DFT results

NaCdZr2F11 (space group C2/m) was studied in HSE06 hybrid DFT, where its calculated smallest direct gap equals 8.31 eV and its calculated band gap with SOC equals 8.26 eV.
Sr<sub>3</sub>Al<sub>2</sub>PuO<sub>9</sub> (space group No. 164) was studied in HSE06 hybrid DFT, where its calculated smallest direct gap equals 2.18 eV.
K3AsSe3 (space group P213) was studied in HSE06 hybrid DFT, where its calculated smallest direct gap equals 3.00 eV and its calculated band gap with SOC equals 2.93 eV.
Within HSE06 hybrid DFT, Sc<sub>2</sub>Se<sub>2</sub>S (space group No. 166) is found to have a calculated smallest direct gap of 2.69 eV.
Rb2NaInCl6 (space group Fm-3m) was studied in r2SCAN+rVV10, where its calculated smallest direct gap equals 3.84 eV.
half-Heusler VRuSb was studied in r2SCAN meta-GGA, where its calculated smallest direct gap equals 1.25 eV and its calculated band gap with SOC equals 0.42 eV.
Within HSE06 hybrid DFT, InSbCl<sub>6</sub> (space group No. 143) is found to have a calculated smallest direct gap of 3.92 eV, a calculated band gap with SOC of 3.66 eV and a calculated direct band gap with SOC of 3.75 eV.
NiGa<sub>2</sub>Se<sub>4</sub> (space group No. 164) was studied in GW (G₀W₀@r2SCAN), where its calculated smallest direct gap equals 1.48 eV, its QP weight at the VBM equals 0.72 and its renormalisation factor Z at the conduction-band minimum equals 0.78.
C<sub>11</sub>H<sub>8</sub>ClN<sub>3</sub>O (space group No. 2) was studied in r2SCAN+rVV10, where its calculated smallest direct gap equals 2.46 eV.
Within HSE06 hybrid DFT, Zn3(AsO4)2 (space group P21/c) is found to have a calculated smallest direct gap of 4.25 eV.
K<sub>3</sub>PuV<sub>2</sub>O<sub>8</sub> (space group No. 164) was studied in r2SCAN meta-GGA, where its calculated smallest direct gap equals 0.65 eV.
InSbSeS<sub>2</sub> (space group No. 62) was studied in HSE06 hybrid DFT, where its calculated smallest direct gap equals 1.91 eV.
In experiments on LiGaO2 (Pna21), the band gap is 5.6 eV (orthorhombic) and the band gap is 5.2 eV. LiGaO2 (space group Pna21) was studied in HSE06 hybrid DFT, where its calculated smallest direct gap equals 5.12 eV and its calculated band gap with SOC equals 5.12 eV.
Within r2SCAN+rVV10, ordered Cs<sub>0.8</sub>Rb<sub>0.2</sub>Br (space group No. 139) is found to have a calculated smallest direct gap of 4.83 eV.
Within HSE06 hybrid DFT, Rb3KCu2F9 (space group P-3m1) is found to have a calculated smallest direct gap of 1.00 eV.
Within HSE06 hybrid DFT, PbNiTeO<sub>6</sub> (space group No. 163) is found to have a calculated smallest direct gap of 2.63 eV and a calculated band gap with SOC of 2.36 eV.
Ag2MgSiS4 (space group I-42m) was studied in r2SCAN meta-GGA, where its calculated smallest direct gap equals 2.07 eV.
Within GW (G₀W₀@r2SCAN), BaGa<sub>2</sub>Se<sub>4</sub> (space group No. 66) is found to have a calculated smallest direct gap of 3.46 eV, a QP weight at the VBM of 0.78, a renormalisation factor Z at the conduction-band minimum of 0.80, a calculated band gap with SOC of 3.22 eV and a calculated direct band gap with SOC of 3.43 eV.
Ga4TeSe3 (space group P3m1) was studied in HSE06 hybrid DFT, where its calculated smallest direct gap equals 1.40 eV and its calculated band gap with SOC equals 1.10 eV.
Within HSE06 hybrid DFT, Ag<sub>3</sub>VTe<sub>4</sub> (space group No. 31) is found to have a calculated smallest direct gap of 0.86 eV, a calculated band gap with SOC of 0.57 eV and a calculated direct band gap with SOC of 0.84 eV.
Within HSE06 hybrid DFT, Sr<sub>8</sub>Ni<sub>3</sub>N<sub>8</sub> (space group No. 12) is found to have a calculated smallest direct gap of 1.42 eV.
Within r2SCAN meta-GGA, PbUO<sub>2</sub>(SeO<sub>3</sub>)<sub>2</sub> (space group No. 26) is found to have a calculated smallest direct gap of 2.17 eV and a calculated band gap with SOC of 1.98 eV.
NaYZnSe<sub>3</sub> (space group No. 11) was studied in r2SCAN+rVV10, where its calculated smallest direct gap equals 2.34 eV.
Within HSE06 hybrid DFT, Ba<sub>2</sub>MnIrO<sub>6</sub> (space group No. 225) is found to have a calculated smallest direct gap of 0.91 eV.
KBaPdF<sub>6</sub> (space group No. 8) was studied in HSE06 hybrid DFT, where its calculated smallest direct gap equals 2.90 eV.
thiourea (CH<sub>4</sub>N<sub>2</sub>S) (space group No. 62) was studied in HSE06 hybrid DFT, where its calculated smallest direct gap equals 4.46 eV and its calculated band gap with SOC equals 4.42 eV.
NaCmPo<sub>2</sub> (space group No. 166) was studied in HSE06 hybrid DFT, where its calculated smallest direct gap equals 1.60 eV.